DFT results

We ran DFT-r2SCAN on GaAlP2S8 (space group P222) (remark: signs depend on the cell's orientation) and found that its NLO coefficient d14 is -0.65 pm/V.
We ran DFT-r2SCAN on Ag2GaAlSe4 (space group I-4) (remark: signs depend on the cell's orientation) and found that its NLO coefficient d14 is 24.9 pm/V and its NLO coefficient d31 is -8.18 pm/V.
When Bi12RuO20 (space group I23) is calculated with DFT-r2SCAN (remark: signs depend on the cell's orientation), the NLO coefficient d14 is -21.4 pm/V.
We ran DFT-r2SCAN on Al2SiTe (space group I-42d) (remark: signs depend on the cell's orientation) and found that its NLO coefficient d14 is -60.3 pm/V.
When GeP2Se6 (space group R3) is calculated with DFT-r2SCAN (remark: signs depend on the cell's orientation), the NLO coefficient d33 is -38.3 pm/V, the NLO coefficient d11 is 16.1 pm/V, the NLO coefficient d22 is 7.64 pm/V and the NLO coefficient d31 is 4.74 pm/V.
We ran DFT-r2SCAN on Mg3Si4O10(O2) (space group Cc) (remark: signs depend on the cell's orientation) and found that its NLO coefficient d33 is -0.01 pm/V, its NLO coefficient d12 is 0.00 pm/V, its NLO coefficient d11 is 0.00 pm/V, its NLO coefficient d13 is 0.00 pm/V, its NLO coefficient d32 is 0.00 pm/V and its NLO coefficient d31 is 0.00 pm/V.
We ran DFT-r2SCAN on LAMOX (space group P1) (remark: signs depend on the cell's orientation) and found that its NLO coefficient d11 is 3.39 pm/V, its NLO coefficient d23 is 1.28 pm/V, its NLO coefficient d31 is -1.14 pm/V, its NLO coefficient d13 is 1.04 pm/V, its NLO coefficient d12 is -0.97 pm/V and its NLO coefficient d33 is -0.94 pm/V.
We ran DFT-r2SCAN on Mg4Te3Se (space group P-4m2) (remark: signs depend on the cell's orientation) and found that its NLO coefficient d31 is 8.11 pm/V.
When WMoSe4 (space group P-6m2) is calculated with DFT-r2SCAN (remark: signs depend on the cell's orientation), the NLO coefficient d22 is -11.9 pm/V.
We ran DFT-r2SCAN on HgZnS2 (space group Pna2_1) (remark: signs depend on the cell's orientation) and found that its NLO coefficient d33 is -37.8 pm/V, its NLO coefficient d32 is 20.8 pm/V and its NLO coefficient d31 is 14.1 pm/V.
When NbP2S8 (space group P-4n2) is calculated with DFT-r2SCAN (remark: signs depend on the cell's orientation), the NLO coefficient d31 is -1.74 pm/V.
We ran DFT-r2SCAN on half-Heusler VRuSb (space group F-43m) (remark: signs depend on the cell's orientation) and found that its NLO coefficient d14 is 53.3 pm/V.
We ran DFT-r2SCAN on low kalsilite (KAlSiO4) (remark: signs depend on the cell's orientation) and found that its NLO coefficient d33 is 0.34 pm/V and its NLO coefficient d31 is -0.21 pm/V.
When lanthanum metaphosphate (space group C222_1) is calculated with DFT-r2SCAN (remark: signs depend on the cell's orientation), the NLO coefficient d14 is -0.45 pm/V.
When Y2GeMoO8 (space group I-4) is calculated with DFT-r2SCAN (remark: signs depend on the cell's orientation), the NLO coefficient d14 is 3.05 pm/V and the NLO coefficient d31 is 1.29 pm/V.
We ran DFT-r2SCAN on Be2SnSiP4 (space group I-4) (remark: signs depend on the cell's orientation) and found that its NLO coefficient d14 is 27.3 pm/V and its NLO coefficient d31 is -5.78 pm/V.